Simulation summary

## YBiCu2Te4 (P2/m)
MACE-MPA-0+D3(BJ) (machine-learned potential) results
bulk modulus B: 44 GPa

## NiCuZn2 (Fm-3m)
DFT-r2SCAN results
bulk modulus B: 153 GPa

## Hf6Tl2O (Fm-3m)
DFT-r2SCAN results
bulk modulus B: 129 GPa

## Ni2FeO4 (Fd-3m)
r2SCAN+U results
bulk modulus B: 194 GPa

## Sc2Rh3Pt3 (Pmmm)
DFT-r2SCAN results
bulk modulus B: 214 GPa

## Au2(Se6)(AsF6)2 (P-1)
r2SCAN+rVV10 results
bulk modulus B: 29 GPa

## Ta3W (Cmmm)
DFT-r2SCAN results
bulk modulus B: 225 GPa

## Nd2(XeF2)5(AsF6)6 (C2/m)
r2SCAN+rVV10 results
bulk modulus B: 17 GPa

## ordered Mg0.5Cd0.5O (P3m1)
DFT-r2SCAN results
bulk modulus B: 111 GPa

## Ag2HgSiSe4 (I-42m)
DFT-PBEsol results
bulk modulus B: 56 GPa

## SrLa2IrO6 (P2_1/c)
DFT-r2SCAN results
bulk modulus B: 137 GPa

## YZnF5 (C2/c)
DFT-r2SCAN results
bulk modulus B: 97 GPa

## LiTlS (P3m1)
N12 results
bulk modulus B: 14 GPa

## Ag4AlSn (P4/mmm)
DFT-r2SCAN results
bulk modulus B: 89 GPa

## ScNbCo2Bi2 (Pmn21)
DFT-r2SCAN results
bulk modulus B: 125 GPa

## Ag3MnSc3Se8 (R-3m)
DFT-r2SCAN results
bulk modulus B: 59 GPa

## Eu2IrPt3 (R-3m)
MACE-MPA-0 (machine-learned potential) results
bulk modulus B: 136 GPa

## Ba6PtAg (P-31c)
DFT-r2SCAN results
bulk modulus B: 13 GPa

## Na2UO4 (sodium monouranate) (Cmmm)
DFT-r2SCAN results
bulk modulus B: 44 GPa

## CaLaB12 (P4/mmm)
DFT-r2SCAN results
bulk modulus B: 168 GPa

## pyrochlore lutetium stannate
DFT-r2SCAN results
bulk modulus B: 192 GPa

## Ti6RhCu (I4/mmm)
DFT-r2SCAN results
bulk modulus B: 138 GPa

## Pd4Au3Ge (I4/mmm)
DFT-r2SCAN results
bulk modulus B: 164 GPa

## Ba4Ta2S9 (P321)
DFT-r2SCAN results
bulk modulus B: 41 GPa

## TiO (titanium monoxide) (Fm-3m)
DFT-r2SCAN results
bulk modulus B: 186 GPa

## KCu3Au2 (P6/mmm)
DFT-r2SCAN results
bulk modulus B: 84 GPa

## Y2Ni4Ge3Sb (P-4m2)
DFT-r2SCAN results
bulk modulus B: 125 GPa

## LaKF4 (P4/mmm)
PET-MAD-S 1.6 (machine-learned potential) results
bulk modulus B: 58 GPa

## ordered Ge0.625Si0.375 (P-43m)
DFT-r2SCAN results
bulk modulus B: 81 GPa

## ReNi5Al (P4/mmm)
DFT-PBEsol results
bulk modulus B: 180 GPa

## CoBe2 (P6/mmm)
DFT-r2SCAN results
bulk modulus B: 167 GPa

## C12H8Ca2O6 (P2_1/c)
r2SCAN+rVV10 results
bulk modulus B: 38 GPa